1. NbWS2Se2 (Pm): PBE+D3(BJ) conventional cell volume 115.0 Å³, number of formula units Z 1
2. GaAlBN₃ (Imm2): DFT (PBEsol) volume of the conventional unit cell (12 atoms) 109.0 Å³
3. Sn₂(BF₄)BrF₂ (P1): r²SCAN+rVV10 volume of the unit cell (Z = 1) 179.6 Å³
4. Pd3PtAs8 (R-3): DFT (r2SCAN) unit cell volume (hexagonal axes, Z = 3) 655.4 Å³
5. Ir₃CuAl₆ (P3m1): MACE-MPA-0 (machine-learned potential) cell volume (10 atoms) 156.7 Å³, volume per atom 15.67 Å³
6. MgCdS₂ (P3m1): DFT (r2SCAN) unit-cell volume (4 atoms) 96.04 Å³, volume per atom 24.01 Å³
7. LiInGeAs (R3̄m): r²SCAN+rVV10 volume of the conventional unit cell (hexagonal axes, Z = 6) 539.5 Å³
8. Sc₂AsBi (P4/mmm): MS1 unit-cell volume (4 atoms) 96.07 Å³
9. cubic WO₃: DFT (PBEsol) unit cell volume 55.36 Å³, number of formula units Z 1
10. Hg3SbI3 (Pm): DFT (r2SCAN) cell volume V (Z = 1) 277.2 Å³
11. C15b MgCu₄Sn: DFT (r2SCAN) unit cell volume (24 atoms) 341.3 Å³, volume per atom 14.22 Å³
12. La₃Al₃Ga₂SnO₁₄ (P321): DFT (r2SCAN) cell volume V 297.5 Å³, number of formula units Z 1
13. Rb₂BiPuO₆ (Fm3̄m): r²SCAN+U unit cell volume 653.6 Å³, number of atoms in the cell 40
14. YHf2Ta (Pmm2): PET-OMat-S (machine-learned potential) conventional cell volume (Z = 1) 92.09 Å³, volume per atom 23.02 Å³
15. Mg₃H₂Cl₄ (I4/mmm): DFT (PBEsol) cell volume V 385.4 Å³, number of formula units Z 2
16. Pt₂GaSe₅F (P3̄m1): r²SCAN+rVV10 conventional cell volume 389.9 Å³, number of formula units Z 2
17. Ru₃CuCo₃ (R3m): DFT (PBEsol) conventional cell volume (hexagonal axes) 250.7 Å³, number of formula units Z 3
18. TbNi₉In₂ (P4/mbm): DFT (r2SCAN) cell volume 321.1 Å³, number of formula units Z 2, volume per atom 13.38 Å³
19. ScPdCoGa (F4̄3m): DFT (r2SCAN) (remark: not the ground state) volume of the unit cell 237.2 Å³, number of formula units Z 4, volume per atom 14.83 Å³
20. K2Mn3V2O8(CO3) (P63/m): r²SCAN+U cell volume V (38 atoms) 523.3 Å³, volume per atom 13.77 Å³
21. Co₄InO₈ (F4̄3m): DFT (r2SCAN) volume of the conventional unit cell (Z = 4) 540.9 Å³, volume per atom 10.40 Å³
22. TaWCo6 (P-6m2): MACE-MPA-0 (machine-learned potential) unit cell volume 95.36 Å³, number of atoms in the cell 8, volume per atom 11.92 Å³
23. CdZn₂O₃ (P3m1): DFT (LDA) unit cell volume 76.23 Å³, number of formula units Z 1, volume per atom 12.70 Å³
24. TiGeSi (C2/c): PET-OMat-S (machine-learned potential) volume of the unit cell 181.9 Å³, number of formula units Z 4